With DFT (PBE), we obtain for Cd₄SeTe₃ (Cm) a unit cell volume (16 atoms) of 553.7 Å³.

Calculations on CdCuAl₄O₈ (F4̄3m) with SevenNet-0 (machine-learned potential) yield a unit cell volume (56 atoms) of 579.1 Å³.

Calculations on Nb2Mn3Mo (R-3m) with r2SCAN+rVV10 (remark: doubtful) yield a unit cell volume (hexagonal axes, Z = 3) of 261.9 Å³.

Calculations on NaCuMgTe₂ (P4̄m2) with DFT (PBEsol) yield a unit cell volume (Z = 1) of 135.7 Å³ and a volume per atom of 27.14 Å³.

With HSE06+D3, we obtain for MgS2C2O6F6 (R-3) a unit cell volume (hexagonal axes) of 670.0 Å³, a number of formula units Z of 3 and a volume per atom of 13.14 Å³.

Calculations on AgCuO₂ (R3) with r2SCAN meta-GGA yield a unit cell volume (hexagonal axes, Z = 9) of 514.4 Å³.

Calculations on HfSn2O6 (I4/mmm) with DFT (PBEsol) yield a unit cell volume of 195.4 Å³, a number of formula units Z of 2 and a volume per atom of 10.85 Å³.

Calculations on CaAl4O7 (C2/c) with DFT (PBE) yield a unit cell volume of 613.4 Å³ and a number of formula units Z of 4.

With PBE+D3(BJ), we obtain for W3MoSe2Te6 (Pm) a unit cell volume of 282.7 Å³ and a number of atoms in the cell of 12.

With DFT (PBE), we obtain for Li (Im-3m) a unit cell volume of 40.31 Å³ and a number of atoms in the cell of 2.

Calculations on BeSnPAs (I2₁2₁2₁) with DFT (PBEsol) yield a unit cell volume of 330.8 Å³, a number of atoms in the cell of 16 and a volume per atom of 20.68 Å³.

With rev-vdW-DF2, we obtain for BaPt(CN)4 (P4/mcc) a unit cell volume of 420.4 Å³ and a number of atoms in the cell of 20.

With rigid-ion Morse (force field), we obtain for theta-Al₂O₃ (C2/m) a unit cell volume of 178.7 Å³, a number of atoms in the cell of 20 and a volume per atom of 8.934 Å³.

Calculations on La₃Ni (Pnma) with r2SCAN+D3 yield a unit cell volume of 469.1 Å³ and a number of atoms in the cell of 16.

With PET-MAD-S 1.6+D3(BJ) (machine-learned potential), we obtain for BaTaBiO₆ (P312) a unit cell volume of 147.7 Å³ and a number of formula units Z of 1.

With PET-OMAD-S (machine-learned potential), we obtain for Zr₄RhGe (I422) a unit cell volume (12 atoms) of 230.4 Å³.

Calculations on Ti₂GaC (R3m) with SevenNet-l3i5 (machine-learned potential) yield a unit cell volume (hexagonal axes, Z = 3) of 164.7 Å³.

Calculations on Hf₂ZnN (Cmcm) with DFT (PBEsol) yield a unit cell volume of 244.2 Å³ and a number of atoms in the cell of 16.

Calculations on Sc₆InBi₂S₃ (C2/m) with HSE06 hybrid DFT yield a unit cell volume (Z = 2) of 511.2 Å³.

With HSE06 hybrid DFT, we obtain for TaRh (P21/m) a unit cell volume of 62.88 Å³ and a number of atoms in the cell of 4.

With r2SCAN meta-GGA, we obtain for Pt₃Au₈ (C2/m) a unit cell volume of 371.3 Å³ and a number of formula units Z of 2.

Calculations on HfFe₂Be₃ (P6/mmm) with r2SCAN meta-GGA yield a unit cell volume of 69.78 Å³ and a number of formula units Z of 1.

With PET-OMat-S (machine-learned potential), we obtain for Mg2HgZn2Te5 (R3m) a unit cell volume (hexagonal axes, 30 atoms) of 989.5 Å³.

Calculations on Hf₂TiVS₈ (Pm) with DFT (PBE) yield a unit cell volume (12 atoms) of 268.3 Å³.

Calculations on GeSi4C (P3m1) with r2SCAN meta-GGA yield a unit cell volume of 103.3 Å³ and a number of atoms in the cell of 6.

Calculations on CaIrZn₃ (P4/nmm) with r2SCAN meta-GGA yield a unit cell volume of 192.3 Å³ and a number of formula units Z of 2.

Calculations on BaCoTe₂O₈ (C2/m) with r2SCAN meta-GGA yield a unit cell volume of 389.5 Å³, a number of atoms in the cell of 24 and a volume per atom of 16.23 Å³.

With r2SCAN+rVV10, we obtain for C₁₆H₂₀S₂ (C222₁) a unit cell volume (152 atoms) of 1292 Å³ and a volume per atom of 8.500 Å³.

With HSE06+D3(BJ), we obtain for LiH₂N (P4̄2₁m) a unit cell volume of 55.35 Å³ and a number of atoms in the cell of 8.

With r2SCAN+D4, we obtain for Ga₂SeS₂ (Cm) a unit cell volume of 489.6 Å³ and a number of atoms in the cell of 20.

With DFT (PBE), we obtain for NbVN₂ (P3m1) a unit cell volume (Z = 2) of 78.76 Å³.

With r2SCAN meta-GGA, we obtain for Pt₃PdGeSi₃ (Pm) a unit cell volume (Z = 1) of 122.9 Å³.